Within DFT-r2SCAN, B4Nb3 in Immm, orthorhombic (no spin) is found to have a heat of formation of -0.84 eV per atom.

A missing S atom in PbFCl-type FNdS was studied in DFT-HSE06 (remark: further charges may be stable; 4f levels left out), where its E(1+/2+) - E_VBM equals 2.06 eV, its E_CBM - E(1+/2+) equals 0.10 eV, its E(0/1+) - E_VBM equals 2.13 eV and its donor ionization energy (0/1+) equals 0.02 eV.

MnRu6Ti5 in Immm, orthorhombic was studied in DFT-r2SCAN, where its titanium 3d occupation number per atom equals 2.8, its Ti 3d-band center vs. EF (occupied states) equals -2.54 eV, its manganese 3d occupation number per atom equals 5.5, its Mn 3d-band center vs. EF (occupied states) equals -2.82 eV, its ruthenium 4d occupation number per atom equals 7.4 and its Ru 4d-band center vs. EF (occupied states) equals -2.72 eV.

Within SG4, GaIn3P2Sb2 in R3m, rhombohedral is found to have a cell volume per atom of 28.2 Å^3/atom.

Within DFT-r2SCAN, CsMo6Se7 in R-3, rhombohedral is found to have a cesium 5p occupation number per atom of 6.0, a Cs 5p-band center vs. EF (occupied states) of -8.70 eV, a molybdenum 4d occupation number per atom of 5.1, a Mo 4d-band center vs. EF (occupied states) of -2.44 eV, a selenium 4p occupation number per atom of 4.5 and a Se 4p-band center vs. EF (occupied states) of -3.15 eV.

NaP2S6Sb in P21, monoclinic was studied in DFT-r2SCAN (remark: signs depend on the cell's orientation), where its r22 equals -12.0 pm/V, its r12 equals -8.91 pm/V, its r61 equals -4.97 pm/V, its r52 equals 4.52 pm/V, its r41 equals 2.51 pm/V and its r43 equals -1.98 pm/V.

Fm-3m Na2Se(110) on I4/mcm SrS2(112) was studied in r2SCAN+rVV10 with HSE06 band edges, where its VBM of the film relative to the substrate equals -1.16 eV and its CBM of the film relative to the substrate equals -0.588 eV.

Within SevenNet-0 (machine-learned potential), CuLiPd6Pt4 in I4/mmm, tetragonal is found to have a polycrystalline shear modulus in the Voigt-Reuss-Hill approximation of 53.74 GPa, a Young's modulus (Voigt–Reuss–Hill average) of 146.4 GPa, a max. Γ phonon freq. (computed cell) of 366.8 cm⁻¹, an energy of mixing ΔE_mix (reference states: Pt2Pd3Cu and Pt2Pd3Li, both in space group P4/mmm) of -0.291 meV per atom, a polycrystalline Poisson's ratio ν (Hill average) of 0.362 and a vL (polycrystal) of 4.218 km s⁻¹.

Within r2SCAN+rVV10, Zr0.5Pb0.25Ti0.25Ox glass (remark: a learned potential made the glass) is found to have a harmonic heat capacity at 500 K of 0.450 J/g·K and a harmonic heat capacity at 600 K of 0.464 J/g·K.

Within GW (G0W0@r2SCAN), Sr4SnO6 in R-3c is found to have a calculated smallest direct band-gap energy Eg,dir of 5.36 eV, a quasiparticle weight at the valence band maximum of 0.77, a spectral weight of the quasiparticle peak at the CBM of 0.84, a bandgap calculated with spin–orbit coupling (SOC) of 5.31 eV and a calculated SOC-corrected minimum direct gap of 5.36 eV.

Within DFT-HSE06, Rb3AgNa2Li2Te4 in Fmm2 is found to have a cell volume per atom of 33.8 Å^3/atom.

ScNbCo2 in P4/mmm was studied in DFT-r2SCAN, where its shear elastic modulus equals 73.0 GPa, its Young modulus equals 186 GPa, its ν equals 0.28, its density ρ equals 7.01 g/cc, its modulus of hydrostatic compression equals 139 GPa and its A^U equals 0.03.

Within r2SCAN+rVV10, La2P2Y in P4/mbm, tetragonal (remark: metallic, and in good metals electrons carry most of the heat) is found to have a bulk modulus divided by modulus of rigidity of 1.75, a longitudinal sound velocity of 4.84 km s⁻¹, a vt of 2.76 km s⁻¹, an average elastic wave velocity vm of 3.07 km s⁻¹, a Debye temperature of 311 K and a glass limit of κ_lat of 0.67 W m⁻¹ K⁻¹.

AlInSe4Zn in I-4, tetragonal was studied in DFT-PBEsol, where its ΘD (elastic) equals 234.5 K.

Within DFT-r2SCAN, La2PtAuAl6 in P4mm is found to have an a-axis resistivity at 300 K of 24 micro-ohm cm and a c-axis resistivity at 300 K of 36 micro-ohm cm.

AsMgNa in P4/nmm, tetragonal was studied in r2SCAN shifted to the HSE06 gap, where its ordinary-ray index of refraction at a wavelength of 589 nm equals 3.08 and its n (E ∥ c, λ = 589 nm) equals 3.02.

A Zr-for-Sm substitution in BO3Sm in P-1, triclinic (site 2i at 0.44 0.22 0.81, in the growth that favours it most) was studied in r2SCAN with HSE06 band edges, where its defect formation energy at mid-gap equals 0.28 eV.

Within DFT-r2SCAN, BiSbTi4 in I4mm, tetragonal is found to have a zz component of the Bi electric-field-gradient tensor in its principal axis system of 4.46 ×10²¹ V/m², an EFG asymmetry (Bi) of 0.00, a magnitude of the Bi quadrupole coupling constant of 45.5 MHz, a highest Bi NQR frequency of 7.59 MHz, a zz component of the Sb electric-field-gradient tensor in its principal axis system of -3.30 ×10²¹ V/m² and an EFG asymmetry (Sb) of 0.00.

Within DFT-r2SCAN, Au2Sr in Fd-3m, cubic is found to have a density ρ of 11.56 g/cc, a mean NN distance of 3.069 Å, a cell length a of 8.209 Å and an average nearest-neighbor distance at the 6-coordinate Au site of 2.902 Å.

Within r2SCAN+rVV10, a fcc Co(100)/cubic ZnS(100) stack (remark: this method failed a lab check: work of separation) is found to have an ideal work of separation of 2.06 J/m^2.

Within r2SCAN+rVV10, As3FSr5 in I4/mcm, tetragonal is found to have a distance to the convex hull of 0.0 meV per atom, an atomization energy per atom of 4.05 eV per atom and a density ρ of 4.45 g/cc.

Within r2SCAN+rVV10, Ag2HgSiTeS3 in Cm is found to have a zz component of the Ag electric-field-gradient tensor in its principal axis system of 6.51 ×10²¹ V/m², an EFG asymmetry (Ag) of 0.85, a zz component of the Si electric-field-gradient tensor in its principal axis system of 1.27 ×10²¹ V/m², a zz component of the Te electric-field-gradient tensor in its principal axis system of -46.3 ×10²¹ V/m² and an EFG asymmetry (Te) of 0.50.

Ca8CuPd2 in Cm, monoclinic was studied in DFT-r2SCAN, where its 3d-projected local density of states at the Fermi level per eV per calcium atom equals 0.50, its 4d-projected local density of states at the Fermi level per eV per palladium atom equals 0.074 and its 3d-projected local density of states at the Fermi level per eV per copper atom equals 0.044.

Ge2Pd in Fm-3m, cubic was studied in DFT-r2SCAN, where its shear elastic modulus equals 8.9 GPa, its Young modulus equals 26.0 GPa, its ν equals 0.46, its density ρ equals 7.69 g/cc, its modulus of hydrostatic compression equals 111 GPa and its A^U equals 0.25.